Simulation summary

With DFT-r2SCAN, we obtain for UTcC2 [Pnma] a conventional cell volume of 197.1 Å³ and a number of atoms in the cell of 16.

Calculations on cubic Zn4OS3 [P-43m] with DFT-HSE06 yield a unit cell volume of 141.3 Å³ and a number of formula units Z of 1.

With revPBE, we obtain for tetragonal cesium superoxide a unit-cell volume (6 atoms) of 154.0 Å³.

Calculations on hexagonal rubidium chloride (RbCl) [P6_3/mmc] with DFT (LDA) yield a volume of the conventional unit cell of 160.3 Å³, a number of formula units Z of 2 and a volume per atom of 40.08 Å³.

With DFT-r2SCAN, we obtain for monoclinic Sr2PdMoO6 [C2/m] a cell volume V (Z = 2) of 271.6 Å³ and a volume per atom of 13.58 Å³.

With PBE+U, we obtain for hexagonal Ba3V3C2O12 [P-62m] a conventional cell volume of 271.6 Å³ and a number of atoms in the cell of 20.

Calculations on trigonal Hf3C2N [P-3m1] with DFT-r2SCAN yield a conventional cell volume (6 atoms) of 73.33 Å³ and a volume per atom of 12.22 Å³.

With PET-OMat-S+D3(BJ) (machine-learned potential), we obtain for orthorhombic hafnium orthosilicate (HfSiO4) [Cmmm] a volume of the unit cell of 122.3 Å³ and a number of atoms in the cell of 12.

With PET-MAD-S 1.6 (machine-learned potential), we obtain for monoclinic In6GaAsP2Sb4 [Cm] a unit-cell volume (Z = 2) of 844.5 Å³.

With DFT-r2SCAN, we obtain for cubic Ti3AlB [Pm-3m] a unit-cell volume of 77.12 Å³ and a number of atoms in the cell of 5.

With SevenNet-0 (machine-learned potential), we obtain for InGa5Sb3As3 [Pmm2] a unit-cell volume of 331.1 Å³, a number of formula units Z of 1 and a volume per atom of 27.59 Å³.

Calculations on triclinic CuHg2GaTe2S2 [P1] with DFT-HSE06 yield a unit cell volume (8 atoms) of 210.8 Å³ and a volume per atom of 26.35 Å³.

Calculations on YSc2InN4 [P2/m] with DFT-PBEsol yield a unit cell volume of 98.58 Å³ and a number of formula units Z of 1.

Calculations on AgAl [R-3m] with EAM (force field) (remark: doubtful: it relaxed to a cell whose proportions differ from the given one's by over 8%) yield a unit cell volume (hexagonal axes) of 99.87 Å³ and a number of formula units Z of 3.

Calculations on orthorhombic PrAgGa [Imm2] with DFT-r2SCAN yield a cell volume (Z = 4) of 274.3 Å³.

With DFT (LDA), we obtain for monoclinic In5Br3I2 [C2/m] a unit cell volume (20 atoms) of 686.8 Å³.